We ran r²SCAN+rVV10 on amorphous Sb32S68 (remark: a learned potential made the glass) and found that its harmonic specific heat at 100 K is 0.247 J/g·K, its harmonic specific heat at 150 K is 0.309 J/g·K, its harmonic specific heat at 200 K is 0.344 J/g·K, its harmonic specific heat at 250 K is 0.364 J/g·K, its harmonic specific heat at 300 K is 0.377 J/g·K and its harmonic specific heat at 400 K is 0.391 J/g·K. We ran DFT-r2SCAN on hexagonal Zr2NS (P63/mmc) and found that its formation energy is -1.8 eV atom⁻¹. We ran DFT-r2SCAN on orthorhombic Sr2MgZn2 (Immm) and found that its DOS(EF) is 0.51 per eV per atom. When orthorhombic Te3Se (Cmmm) is calculated with r²SCAN+rVV10, the plasma frequency is 10.11 eV, the rms electron group velocity at EF is 14.4 ×10⁵ m/s, the bulk resistivity × electron mean free path is 7.05 ×10⁻¹⁶ Ω m², the plasma frequency along the direction where it is lowest is 9.96 eV, the Drude plasma energy (maximum over directions) is 10.33 eV and the resistivity–mean free path product along the best axis is 6.87 ×10⁻¹⁶ Ω m². We ran DFT-r2SCAN on orthorhombic BaAuSF (Cmme) and found that its electron effective mass along the a axis is 0.26 mₑ, its electron effective mass along [010] is 1.1 mₑ and its electron effective mass along c is 1.7 mₑ. We ran r²SCAN+rVV10 on Sr2ZnBiAs (Cmc21) (at 600 K) and found that its upper cut-off frequency enclosing 50% of the integrated spectral thermal conductivity κ(ω) for 100 nm grains is 38 1/cm and its upper cut-off frequency enclosing 90% of the integrated spectral thermal conductivity κ(ω) for 100 nm grains is 107 1/cm. When rhombohedral MgCdPd3Si (R3m) (+1.6% strain applied along the [1-100] axis) is calculated with DFT-PBEsol, the volume is 16 A^3/atom. When trigonal Zn2STe (P3m1) is calculated with DFT-HSE06, the computed band gap is 1.2 eV. As measured, ZnS0.5Te0.5 (alloy) has a band gap of 2.36 eV. When triclinic ScPSe2S2 (P-1) is calculated with r²SCAN+rVV10, the electron effective mass parallel to the layers is 0.87 mₑ, the density-of-states mass of conduction electrons is 1.8 mₑ, the NC (300 K) is 6e+19 cm^-3, the energy offset of the second conduction band from the first is 0.46 eV, the mh* is 1.6 mₑ and the effective hole mass in the layer plane is 1.8 mₑ. We ran DFT-r2SCAN on the neutral V_Al defect (site 4 of 5) in tetragonal Sr2AuAl7 (P4mm) (periodic cell with 40 atoms) and found that its mean outward NN displacement Δr around the defect is -0.018 Å and its greatest distance moved by any host atom is 0.174 Å. When orthorhombic Ti5Pd (Cmmm) (+2% strain applied along the [100] axis) is calculated with DFT (LDA), the electronic DOS in a window of about ±0.2 eV centered on the Fermi energy is 1.489 states/eV per atom. When trigonal tellurium (P3121) (shear strain of +3% between the [0001] and [1-100] directions) is calculated with DFT (LDA) (remark: doubtful: it relaxed to a cell whose proportions differ from the given one's by over 8%), the lowest optical phonon frequency at Γ (imaginary shown as negative) is 79.91 1/cm. When tetragonal AgAl3As2Se2 (P-4m2) is calculated with DFT-HSE06, the computed lowest direct bandgap is 2.07 eV and the computed SOC-corrected band gap is 2.01 eV. When Mg on Ga's site in Ga2SiSe (I-42d) (in the growth that favours it most) is calculated with r²SCAN with HSE06 band edges, the formation energy with the Fermi level at midgap is 1.67 eV. When tetragonal Ba2Au4InSn3 (P-4m2) is calculated with DFT-r2SCAN, the magnitude of CQ(In) is 115 MHz and the highest-frequency In NQR line is 19.2 MHz. We ran r²SCAN with HSE06 band edges on the P_As defect in monoclinic CdSiAsP (Cc) (defect formation energy minimized over growth conditions) and found that its ΔEf(q = 0) with the Fermi energy at the VBM is 0.03 eV. We ran DFT-r2SCAN on Mg14GaAl (Amm2) and found that its bulk modulus B0 is 43 GPa. We ran DFT-r2SCAN on tetragonal CaGe3 (I4/mmm) and found that its shortest Ge–Ge bond length is 2.55 Å and its dNN(Ca–Ge) is 3.10 Å. We ran DFT-r2SCAN on Y2MnScS6 (P21/c) (at 600 K) and found that its lattice thermal conductivity along the a axis within a single 100 nm grain is 0.94 W m-1 K-1, its lattice thermal conductivity κL of an individual 100 nm crystallite along the b axis is 1.1 W m-1 K-1 and its c-axis lattice thermal conductivity of a single 100 nm grain is 1.1 W m-1 K-1. When Re (0001)/NdAlO3 (10-14), coincidence cell 3 is calculated with r²SCAN+rVV10 with HSE06 band edges (remark: this method failed a lab check: a barrier's change between two metals on one substrate; 4f levels left out), the φBn is 1.73 eV and the φBp is 3.94 eV. When Ti3BC3 (P4/mmm) is calculated with DFT-PBEsol, the ρ(300 K) is 37 uOhm cm. When a-(Ta2O5)0.369(TiO2)0.298(Nb2O5)0.05(TeO2)0.284 is calculated with r²SCAN+rVV10 (remark: a learned potential made the glass; this method failed its lab check; its conductivities tend to be low), the kAF (T = 600 K) is 0.811 W m-1 K-1. When tetragonal La3Al (I4/mmm) is calculated with DFT-r2SCAN, the electronic DOS in a window of about ±0.2 eV centered on the Fermi energy is 1.282 states/eV per atom, the avg. Fermi velocity vF is 3.633 10⁵ m/s, the free-carrier plasma energy averaged over all directions is 4.384 eV, the in-plane Drude plasma frequency is 4.494 eV, the orientation-averaged ρλ product is 10.97 10⁻¹⁶ Ω m² and the ab-plane ρ × λ is 10.54 10⁻¹⁶ Ω m². When monoclinic SnB2O5 (P21/c) is calculated with r²SCAN with the gap of HSE06, with independent particles, the largest principal refractive index in the long-wavelength limit is 1.90 and the effective single-oscillator energy is 10.3 eV. When tetragonal Ti3RePt2 (P4/mmm) is calculated with HISS, the lowest optical phonon frequency at Γ (imaginary shown as negative) is 74.80 1/cm. When orthorhombic Y2ScInN4 (Cmmm) (-3% strain applied along the [010] axis) is calculated with DFT-r2SCAN (remark: doubtful: two programs disagree under PBEsol), the lowest optical phonon frequency at Γ (imaginary shown as negative) is 79.50 1/cm. We ran r²SCAN+U on Sr2FeO3Cl (P4/nmm) and found that its √⟨u²⟩ per Cartesian component for Sr at 0 K is 0.040 Å, its √⟨u²⟩ per Cartesian component for Fe at 0 K is 0.038 Å, its √⟨u²⟩ per Cartesian component for O at 0 K is 0.060 Å and its √⟨u²⟩ per Cartesian component for Cl at 0 K is 0.056 Å. We ran DFT-r2SCAN on Ba2Au6ZnBi (C2/m) and found that its formation energy is -0.5 eV atom⁻¹. When rhombohedral MgHg3S2Se2 (R3m) is calculated with r²SCAN+rVV10 (remark: doubtful: it includes the strain energy of another functional's geometry), the formation energy is -0.5 eV atom⁻¹. When rhombohedral FeAlF6 (R-3) (600 K) is calculated with r²SCAN+U, the phonon frequency at which cumulative κ_lat reaches 50% of the total is 94 1/cm and the phonon frequency at which cumulative κ_lat reaches 90% of the total is 313 1/cm. We ran DFT-r2SCAN on the (11-20) surface of Li2MoO4 (R-3) (ending in O over 2 O) and found that its energy of occupied surface states above the valence band maximum is 0.57 eV and its mean in-plane tensile surface stress is -0.6 N/m. We ran r²SCAN+U on Ba3FeIr2O9 (P63/mmc) and found that its absolute local spin moment on Fe including SOC is 3.93 μ_B, its absolute local spin moment on Ir including SOC is 0.62 μ_B and its total spin moment M_spin with spin–orbit coupling (SOC) is 7.60 μB per formula unit.